Formula; Symmetry; System; Functional; Remark; Result
IrO4Ru; Cmmm, No. 65; +2% uniaxial strain along [010]; PBEsol+DMFT; -; electronic heat capacity coefficient γ 12.768 mJ/(mol K²)
a-GeTeSe (atomic ratio Ge:Te:Se = 35:46:19); -; -; r2SCAN+rVV10; a learned potential made the glass; "vibrational entropy at 300 K 5.38 k_B per atom; zero-point energy 22.7 meV/atom"
AgPdIrO4; Imma; -; r²SCAN; -; "energy above hull 121 meV/atom; cohesive energy 4.17 eV/atom; states at Fermi level 0.39 per eV per atom; unenhanced Sommerfeld coefficient 6.37 mJ/(mol K²); density 8.57 g/cm³; formation energy with spin-orbit coupling -0.560 eV/atom"
Au4GaZn3; I4/mmm, No. 139; -; r²SCAN; -; "energy above hull 62 meV/atom; cohesive energy 2.78 eV/atom; states at Fermi level 0.22 per eV per atom; unenhanced Sommerfeld coefficient 4.08 mJ/(mol K²); density 13.78 g/cm³; formation energy with spin-orbit coupling -0.173 eV/atom"
NiPu2Sb4; P-4m2, No. 115; -; r2SCAN+rVV10; -; "energy above hull 0.0 meV/atom; cohesive energy 4.08 eV/atom; states at Fermi level 0.52 per eV per atom; unenhanced Sommerfeld coefficient 8.54 mJ/(mol K²); density 9.93 g/cm³; formation energy with spin-orbit coupling -0.713 eV/atom"
MnRhPdGe; I-4m2; -; r²SCAN; -; "energy above hull 95 meV/atom; cohesive energy 4.62 eV/atom; states at Fermi level 0.37 per eV per atom; unenhanced Sommerfeld coefficient 3.52 mJ/(mol K²); density 9.81 g/cm³"
Fe4MgW; F-43m, No. 216; -; r²SCAN; -; "energy above hull 199 meV/atom; cohesive energy 4.52 eV/atom; states at Fermi level 0.51 per eV per atom; unenhanced Sommerfeld coefficient 7.26 mJ/(mol K²); density 9.15 g/cm³; formation energy with spin-orbit coupling 0.204 eV/atom"
Co4Rh; I4/m, No. 87; +2% biaxial strain in the (001) plane, other dimensions held; PBEsol+DMFT; -; electronic heat capacity coefficient γ 83.80 mJ/(mol K²)
Al4RhNi; I422; -; PBEsol+DMFT; -; electronic heat capacity coefficient γ 5.988 mJ/(mol K²)
YPt5Sn2; Immm; -; r²SCAN; -; "energy above hull 73 meV/atom; cohesive energy 5.64 eV/atom; states at Fermi level 0.30 per eV per atom; unenhanced Sommerfeld coefficient 5.60 mJ/(mol K²); density 14.16 g/cm³; formation energy with spin-orbit coupling -0.715 eV/atom"
Co2Ge4La3; C2/m, No. 12; -; r²SCAN; -; "energy above hull 34 meV/atom; cohesive energy 4.77 eV/atom; states at Fermi level 0.52 per eV per atom; unenhanced Sommerfeld coefficient 11.07 mJ/(mol K²); density 7.06 g/cm³"
GaHf3Ru4; Pmmm, No. 47; -; r²SCAN; -; "energy above hull 11 meV/atom; cohesive energy 6.65 eV/atom; states at Fermi level 0.30 per eV per atom; unenhanced Sommerfeld coefficient 5.60 mJ/(mol K²); density 13.09 g/cm³; formation energy with spin-orbit coupling -0.769 eV/atom"